Simulation summary

Task: estimate the r²SCAN+rVV10 result for hexagonal NbN(10$\bar{1}$1)/face-centered cubic Au(111), coincidence cell 4.
Answer: work of separation 3.57 J/m², shortest distance across 2.79 Å and contact potential -1.48 eV

Task: estimate the r²SCAN+rVV10 result for C$_{16}$H$_{16}$BrNO$_{3}$ (P$\bar{1}$, #2).
Answer: energy of formation -0.12 eV per atom

Q: What does DFT-r2SCAN give for Nb$_{2}$CuZn (P4/mmm, #123)?
A: The states at the Fermi level per eV per atom of its element (Nb 4d) is 1.25, the states at the Fermi level per eV per atom of its element (Cu 3d) is 0.27 and the states at the Fermi level per eV per atom of its element (Zn 3d) is 0.026.

Task: estimate the r²SCAN+rVV10 result for Y$_{2}$NICl$_{2}$ (C2/m, #12).
Answer: mean electron mass 2.40 electron masses

Task: estimate the DFT-r2SCAN result for Sc$_{5}$Co$_{4}$In (P4/mmm, #123).
Answer: states at the Fermi level 0.34 per eV per atom

Q: What does DFT-r2SCAN give for Cs$_{3}$As$_{5}$O$_{9}$ (P31m, #157)?
A: The gap slope with pressure is -33.4 meV/GPa, the calculated gap slope with log volume is 0.55 eV, the calculated least direct gap slope with log volume is 0.52 eV and the hydrostatic bulk modulus is 16.6 GPa.

Q: What does PBEsol with spin–orbit coupling give for NiAs-type NiBi (P6$_{3}$/mmc, #194)?
A: The phonon energy below which half of the resistivity at 77 K lies is 10 meV.

Q: What does DFT-r2SCAN give for BaMg4Cu (Pmma)?
A: The permittivity at 633 nm (ε1) is -12 and the permittivity at 633 nm (ε2) is 16.

Task: estimate the DFT-r2SCAN result for LaMg$_{2}$CuAu$_{4}$ (R$\bar{3}$m, #166).
Answer: nearest neighbours (Cu–Au) 2.65 Å, nearest neighbours (Mg–Au) 2.73 Å and nearest neighbours (La–Au) 3.19 Å

Q: What does DFT-HSE06 give for Lu$_{2}$TeS (R3m, #160) (remark: without LO-TO splitting)?
A: The top optical phonon is 302 cm⁻¹.

Q: What does r²SCAN+U and HSE06 give for brownmillerite Sr$_{2}$MnGaO$_{5}$?
A: The largest longitudinal e is 0.59 C/m², the largest longitudinal d is 4.3 pC/N, the largest shear d is 8.4 pC/N, the size of hydrostatic d is 0.4 pC/N, the largest longitudinal g is 31.5 mV m/N and the largest thickness coupling k2 is 1.2 %.

Q: What does r²SCAN+U give for NaBaFe$_{2}$F$_{9}$ (P2$_{1}$/c, #14)?
A: The largest spin moment within a sphere is 4.03 μB, the mean spin splitting in the top 1 eV of filled states is 0.002 eV, the mean spin splitting in the bottom 1 eV of empty states is 0.00 eV and the best other order less best altermagnet is 0.1 meV per magnetic atom.

Task: estimate the DFT-r2SCAN result for YAg$_{2}$Ga$_{2}$ (P4/nmm, #129).
Answer: permittivity at 633 nm (ε1) -8.2 and permittivity at 633 nm (ε2) 13

Task: estimate the r²SCAN+rVV10 with HSE06 band edges result for Rb vacancy in RbTi2Br9 (P2/c) (remark: further charges may be stable).
Answer: emission width at 300 K (electron capture at charge 0) 0.51 eV

Task: estimate the optB86b-vdW result for the ScMnGe(0 0 1) surface (P4/nmm, #129) (6.7 Å thick film).
Answer: density of states within about 0.2 eV of the Fermi level 0.340 states/eV per atom, spin polarisation near the Fermi level -86.15 % and largest spin moment on one atom 1.961 μB

Task: estimate the DFT-r2SCAN result for TlP$_{5}$ (Pmc2$_{1}$, #26).
Answer: electronic permittivity 10.1, refractive index 3.19, birefringence 0.302, reflectance below the gap 0.273, electronic polarisability 25.6 Å³ per formula unit and highest polar longitudinal frequency 488 cm-1

Task: estimate the DFT-r2SCAN result for Y(CH3ON)2(HCO2)3 (C2).
Answer: gap slope with pressure 20.7 meV/GPa, calculated gap slope with log volume -0.76 eV, calculated least direct gap slope with log volume -0.61 eV and hydrostatic bulk modulus 37.0 GPa

Task: estimate the DFT-r2SCAN result for Rh$_{4}$InAs$_{3}$ (Imm2, #44).
Answer: absorption of a small sphere in water (400 to 700 nm) 14 μm²/μm³ and absorption of a small sphere in water (700 to 1350 nm) 4.4 μm²/μm³

Q: What does r²SCAN+rVV10 give for C$_{13}$H$_{10}$N$_{2}$O (P2$_{1}$, #4)?
A: The volume is 8.9 Å³ per atom.

Task: estimate the DFT-r2SCAN result for ThFe$_{4}$Al$_{8}$ (I4/mmm, #139).
Answer: log moment slope with log volume 1.66 and hydrostatic bulk modulus 117 GPa

Q: What does r²SCAN with spin–orbit coupling give for Mg4SnGe (R-3m) (remark: The undoped crystal's own electrons and holes change the coefficient by 10 μV/K or more up to 10¹⁹ per cm³ at 300 K, up to 10¹⁹ at 600 K and up to 10²⁰ at 900 K, and the second set's often at heavier doping and lower temperature too. Those values, of which some even have their sign reversed, hang on the gap, and on giving electrons and holes the same relaxation time. r2SCAN usually makes a gap too narrow. HSE06 gives these bands a gap of 0.13 eV)?
A: The undoped Seebeck coefficient (a, 300 K) is -23 μV/K, the undoped Seebeck coefficient (a, 600 K) is -41 μV/K, the undoped Seebeck coefficient (a, 900 K) is -54 μV/K, the undoped Seebeck coefficient (c, 300 K) is -183 μV/K, the undoped Seebeck coefficient (c, 600 K) is -138 μV/K and the undoped Seebeck coefficient (c, 900 K) is -131 μV/K.

Q: What does DFT-r2SCAN give for PbCdSe$_{2}$ (P$\bar{4}$m2, #115)?
A: The lowest optical phonon at the zone centre (negative if imaginary) is -31.71 cm⁻¹.

Q: What does DFT-r2SCAN give for Pr(HCO$_{2}$)$_{3}$ (R3m, #160)?
A: The electronic permittivity is 2.91, the ionic permittivity is 3.79, the refractive index is 1.71, the birefringence is 0.015, the reflectance below the gap is 0.068 and the electronic polarisability is 12.5 Å³ per formula unit.

Task: estimate the r²SCAN+rVV10 result for cubic ZnS(110)/orthorhombic Sr$_{2}$SnS$_{4}$(100).
Answer: work of separation 0.49 J/m², shortest distance across 2.39 Å and interface dipole 1.73 eV

Q: What does DFT-r2SCAN give for Mg$_{3}$Cu$_{7}$Si$_{4}$ (C2/m, #12)?
A: The reflectance (450 nm) is 52 %, the reflectance (550 nm) is 60 %, the reflectance (633 nm) is 62 % and the reflectance (650 nm) is 62 %.

Q: What does r²SCANh give for La$_{7}$ScInAl$_{7}$O$_{24}$ (P1, #1)?
A: The energy of formation is -3.48 eV per atom.

Q: What does DFT-r2SCAN give for Sc3VNi12 (P4/mmm)?
A: The field gradient Vzz (V) is -0.74 ×10²¹ V/m², the field gradient's asymmetry (V) is 0.00, the quadrupole coupling size (V) is 0.929 MHz and the highest NQR line (V) is 0.199 MHz.

Task: estimate the DFT-r2SCAN result for LaMg$_{2}$PtAu (I4mm, #107).
Answer: electrons per atom (filled shells, Au 5d) 9.7 and band centre from the Fermi level (filled shells, Au 5d) -5.17 eV

Task: estimate the DFT-r2SCAN result for SrAcTcN$_{4}$ (P2$_{1}$/m, #11).
Answer: field gradient Vzz (Sr) -8.47 ×10²¹ V/m², field gradient's asymmetry (Sr) 0.67, quadrupole coupling size (Sr) 62.5 MHz, highest NQR line (Sr) 10.0 MHz, field gradient Vzz (Ac) -29.8 ×10²¹ V/m² and field gradient's asymmetry (Ac) 0.71

Q: What does r²SCAN with HSE06 band edges give for hydrogen in an interstitial position in Ti$_{2}$RhIrAs$_{2}$ (Pm, #6) (growth conditions giving the lowest defect formation energy)?
A: The formation energy with Fermi level in mid gap is 1.98 eV.

Task: estimate the r²SCAN with HSE06 band edges result for In on Ge's site in GeSi3 (P-4m2) (in the growth that favours it most).
Answer: formation energy with Fermi level in mid gap 1.26 eV

Q: What does DFT-r2SCAN give for LaMnAl$_{3}$ (Pm$\bar{3}$m, #221)?
A: The nearest neighbours (Mn–Al) is 2.33 Å and the nearest neighbours (La–Al) is 3.29 Å.